{"compound": "Ag2Zn2AlGaS6", "space_group": "P1", "method": "PBEsol", "electron effective mass [m_e]": 0.17}
{"compound": "NaCaFeAmO6", "space_group": "F-43m", "method": "r2SCAN+U", "electron effective mass [m_e]": 4.00}
{"compound": "C13H12F3NO2", "space_group": "P21", "method": "r2SCAN+rVV10", "electron effective mass [m_e]": 3.80}
{"compound": "Mg30CdZnO32", "space_group": "P4/mmm", "method": "r²SCAN", "electron effective mass [m_e]": 0.38}
{"compound": "Nb3TeBr7", "space_group": "P3m1", "method": "r2SCAN+D3(BJ)", "remark": "doubtful", "electron effective mass [m_e]": 1.84}
{"compound": "Li2In2Se3Te", "space_group": "C2", "method": "r²SCAN", "electron effective mass [m_e]": 0.24}
{"compound": "RbCuC2", "space_group": "P4/mmm", "method": "LDA", "electron effective mass [m_e]": 0.53}
{"compound": "SrPbCl4", "space_group": "R-3m", "system": "1/1 SL", "method": "r²SCAN", "electron effective mass [m_e]": 0.76}
{"compound": "GaSnO2F", "space_group": "P4mm", "method": "r²SCAN", "electron effective mass [m_e]": 0.50}
{"compound": "C24H18N4O6PdS2", "space_group": "P-1", "method": "r2SCAN+rVV10", "electron effective mass [m_e]": 8.40}
{"compound": "YSb3O9", "space_group": "P21/m", "method": "r²SCAN", "electron effective mass [m_e]": 0.42}
{"compound": "Rb3TbSb2Te6", "space_group": "C2/m", "method": "r2SCAN+rVV10", "electron effective mass [m_e]": 0.48}
{"compound": "Cs2Rb2OI2", "space_group": "I4/mmm", "method": "r2SCAN+rVV10", "electron effective mass [m_e]": 0.37}
{"compound": "LaTiF6", "space_group": "Immm", "method": "r2SCAN+U", "electron effective mass [m_e]": 5.40}
{"compound": "Ca4SbBr5", "space_group": "C2/m", "system": "+3% uniaxial strain parallel to [010]", "method": "PBEsol", "electron effective mass [m_e]": 0.47}
{"compound": "Tl3Ho2PuS6", "space_group": "C2/m", "method": "r2SCAN+rVV10", "electron effective mass [m_e]": 18.00}